DFT results

Formula & Space group & Theory & Result \\
\hline
Li3PS4 & Pmn21 & r2SCAN & largest electro-optic tensor element r$_{ij}$ 0.93 pm/V; maximum electro-optic figure of merit n³r 7.06 pm/V; maximum electro-optic figure of merit n³r/ε (ε along the field) 1.19 pm/V \\
Na2Ca2(CO3)3 & Amm2 & r2SCAN & largest electro-optic tensor element r$_{ij}$ 2.98 pm/V; maximum electro-optic figure of merit n³r 11.0 pm/V; maximum electro-optic figure of merit n³r/ε (ε along the field) 1.59 pm/V \\
Li6AsS5I & Cc & r2SCAN & largest electro-optic tensor element r$_{ij}$ 1.87 pm/V; maximum electro-optic figure of merit n³r 14.7 pm/V; maximum electro-optic figure of merit n³r/ε (ε along the field) 2.00 pm/V \\
ordered Cd$_{0.5}$Zn$_{0.5}$Te$_{0.25}$Se$_{0.75}$ & C2 & r²SCAN and r²SCAN+rVV10 & largest electro-optic tensor element r$_{ij}$ 4.07 pm/V; maximum electro-optic figure of merit n³r 73.7 pm/V; maximum electro-optic figure of merit n³r/ε (ε along the field) 7.30 pm/V \\
ordered Mg$_{0.5}$Cd$_{0.5}$Se & Cm & r²SCAN and r²SCAN+rVV10 & largest electro-optic tensor element r$_{ij}$ 2.07 pm/V; maximum electro-optic figure of merit n³r 24.6 pm/V; maximum electro-optic figure of merit n³r/ε (ε along the field) 2.97 pm/V \\
Rb$_2$Ca$_2$Si$_3$O$_9$ & Pc & r2SCAN & largest electro-optic tensor element r$_{ij}$ 1.59 pm/V; maximum electro-optic figure of merit n³r 6.19 pm/V; maximum electro-optic figure of merit n³r/ε (ε along the field) 0.86 pm/V \\
MgTa$_2$O$_6$ & P321 & r2SCAN & largest electro-optic tensor element r$_{ij}$ 1.30 pm/V; maximum electro-optic figure of merit n³r 13.5 pm/V; maximum electro-optic figure of merit n³r/ε (ε along the field) 0.62 pm/V \\
FeGe4P4 & P1 & r2SCAN & largest electro-optic tensor element r$_{ij}$ 3.21 pm/V; maximum electro-optic figure of merit n³r 211 pm/V; maximum electro-optic figure of merit n³r/ε (ε along the field) 11.2 pm/V \\
Bi$_2$TiO$_5$ & Cmc2$_1$ & r2SCAN & largest electro-optic tensor element r$_{ij}$ 6.47 pm/V; maximum electro-optic figure of merit n³r 73.9 pm/V; maximum electro-optic figure of merit n³r/ε (ε along the field) 1.99 pm/V \\
Zn2NCl & Pna21 & r2SCAN & largest electro-optic tensor element r$_{ij}$ 11.1 pm/V; maximum electro-optic figure of merit n³r 96.2 pm/V; maximum electro-optic figure of merit n³r/ε (ε along the field) 3.23 pm/V \\
Ba$_2$MgBiSb & Cmc2$_1$ & r²SCAN and r²SCAN+rVV10 & largest electro-optic tensor element r$_{ij}$ 2.21 pm/V; maximum electro-optic figure of merit n³r 60.4 pm/V; maximum electro-optic figure of merit n³r/ε (ε along the field) 3.96 pm/V \\
PbB$_5$O$_7$F$_3$ & Cmc2$_1$ & r2SCAN & largest electro-optic tensor element r$_{ij}$ 2.46 pm/V; maximum electro-optic figure of merit n³r 11.4 pm/V; maximum electro-optic figure of merit n³r/ε (ε along the field) 1.33 pm/V \\
kaolinite Al$_2$Si$_2$O$_5$(OH)$_4$ & - & r²SCAN and r²SCAN+rVV10 & largest electro-optic tensor element r$_{ij}$ 3.01 pm/V; maximum electro-optic figure of merit n³r 11.8 pm/V; maximum electro-optic figure of merit n³r/ε (ε along the field) 2.31 pm/V \\
CdZnS2 & Pmc21 & r2SCAN & largest electro-optic tensor element r$_{ij}$ 2.70 pm/V; maximum electro-optic figure of merit n³r 34.9 pm/V; maximum electro-optic figure of merit n³r/ε (ε along the field) 3.82 pm/V \\
CaP & P$\bar{6}$m2 & r2SCAN & largest electro-optic tensor element r$_{ij}$ 1.22 pm/V; maximum electro-optic figure of merit n³r 17.6 pm/V; maximum electro-optic figure of merit n³r/ε (ε along the field) 1.74 pm/V \\
AlNb$_3$(AsO$_4$)$_6$ & R3 & r2SCAN & largest electro-optic tensor element r$_{ij}$ 1.98 pm/V; maximum electro-optic figure of merit n³r 12.0 pm/V; maximum electro-optic figure of merit n³r/ε (ε along the field) 0.98 pm/V \\
Ba$_3$Si$_6$O$_9$N$_4$ & P3 & r2SCAN & largest electro-optic tensor element r$_{ij}$ 0.51 pm/V; maximum electro-optic figure of merit n³r 2.80 pm/V; maximum electro-optic figure of merit n³r/ε (ε along the field) 0.31 pm/V \\
KNO$_3$-III & - & r2SCAN & largest electro-optic tensor element r$_{ij}$ 1.78 pm/V; maximum electro-optic figure of merit n³r 6.39 pm/V; maximum electro-optic figure of merit n³r/ε (ε along the field) 1.41 pm/V \\
Na$_4$Al$_3$Ge$_3$O$_{12}$Br sodalite & - & r2SCAN & largest electro-optic tensor element r$_{ij}$ 0.65 pm/V; maximum electro-optic figure of merit n³r 2.38 pm/V; maximum electro-optic figure of merit n³r/ε (ε along the field) 0.47 pm/V; refractive index 1.541 \\
BiInSe$_3$ & R3m & r²SCAN and r²SCAN+rVV10 & largest electro-optic tensor element r$_{ij}$ 6.11 pm/V; maximum electro-optic figure of merit n³r 186 pm/V; maximum electro-optic figure of merit n³r/ε (ε along the field) 14.6 pm/V \\
SrGa$_2$O$_4$ & P2$_1$ & r2SCAN & largest electro-optic tensor element r$_{ij}$ 1.86 pm/V; maximum electro-optic figure of merit n³r 10.3 pm/V; maximum electro-optic figure of merit n³r/ε (ε along the field) 1.08 pm/V \\
YCuSe$_2$ & P3m1 & r2SCAN & largest electro-optic tensor element r$_{ij}$ 2.78 pm/V; maximum electro-optic figure of merit n³r 70.3 pm/V; maximum electro-optic figure of merit n³r/ε (ε along the field) 5.77 pm/V \\
CsCd(NO$_2$)$_3$ & R3 & r2SCAN & largest electro-optic tensor element r$_{ij}$ 2.90 pm/V; maximum electro-optic figure of merit n³r 14.0 pm/V; maximum electro-optic figure of merit n³r/ε (ε along the field) 2.50 pm/V \\
BaGa$_4$Se$_7$ & Pc & r²SCAN and r²SCAN+rVV10 & largest electro-optic tensor element r$_{ij}$ 4.78 pm/V; maximum electro-optic figure of merit n³r 75.6 pm/V; maximum electro-optic figure of merit n³r/ε (ε along the field) 5.37 pm/V \\